Computed values

Formula & Symmetry & Case & Method & Result \\
\hline
Mn$_{2}$Fe$_{5}$GaN$_{8}$ & No. 119 & - & r²SCAN & decomposition energy ΔE$_{d}$ (compound minus competing phases) 78 meV per atom; density of states at the Fermi level 0.26 per eV per atom \\
Ga$_{3}$Al$_{2}$AsSb$_{4}$ & No. 160 & -2.4% uniaxial strain along [0001], other dimensions held & PBEsol & min. optical phonon freq. at Γ (imag. as negative) 31.77 cm-1 \\
GeO$_{2}$ & No. 33 & - & r²SCAN & effective mass of electrons 0.48 m₀ \\
KBiP₂S₆ & P2₁ & at 300 K & r²SCAN & cubic-to-harmonic force ratio in percent at classical thermal displacements 16; 4ph percentage of the scattering rate of heat-carrying modes 12; percent of lattice heat conduction due to interband phonon tunneling 28 \\